First-principles data

HfMnGe (P-62m); r²SCAN (remark: metallic, and in good metals electrons carry most of the heat); K/G: 1.51; compressional wave velocity: 4.78 km s⁻¹; transverse sound velocity: 2.83 km s⁻¹; Debye sound velocity v$_{D}$: 3.14 km s⁻¹; θ$_{Debye}$: 366 K; κ$_{ph}$,min: 0.89 W/m-K
V$_{x}$Al$_{1-x}$B$_{2}$ (x = 0.5) (P6/mmm), random solid solution; r²SCAN; mixing energy: 24.8 meV/atom; regular-solution coefficient of the mixing energy: 0.298 eV per shared site; D$_{calc}$: 4.18 g/cm^3; unit-cell volume increase over the Vegard value: -0.9 %
SiTe$_{2}$ (silicon ditelluride) (Ibam), -1.5% biaxial strain in the (001) plane; rVV10; cell volume per atom: 33.6 Å³/atom
amorphous Si$_{0.43}$N$_{0.29}$H$_{0.28}$ (2.331 g/cc); r²SCAN+rVV10 (remark: a learned potential made the glass); specific heat capacity in the harmonic approximation at 500 K: 1.10 J/g·K; specific heat capacity in the harmonic approximation at 600 K: 1.18 J/g·K
Co$_{3}$Zn$_{2}$Ge$_{2}$ (R$\bar{3}$m), Pd$_\text{Co}$ center (11-fold site), 1 in 12; HSE06; density of electronic states g(E) within roughly 0.4 eV on either side of the Fermi level: 0.353 states/eV per atom
Ba$_{2}$IrZn$_{3}$Sn$_{4}$ (P$\bar{4}$m2); r²SCAN; intensity reflection coefficient at 450 nm: 46 %; intensity reflection coefficient at 550 nm: 59 %; intensity reflection coefficient at 633 nm: 59 %; intensity reflection coefficient at 650 nm: 58 %
LaPt$_{4}$Al$_{3}$ (R$\bar{3}$m); r²SCAN; shear elastic modulus: 61.3 GPa; elastic modulus: 161 GPa; Poisson ratio: 0.31; D$_{calc}$: 11.7 g/cm^3; bulk modulus under hydrostatic loading: 139 GPa; universal anisotropic index: 0.08
Ba$_{3}$Ag$_{3}$Zn (Cmcm); r²SCAN; D$_{calc}$: 5.96 g/cm^3; energy above the convex hull of competing phases: 46 meV/atom; E$_{coh}$: 2.54 eV per atom; electronic density of states at the Fermi level N(E$_{F}$): 0.63 per eV per atom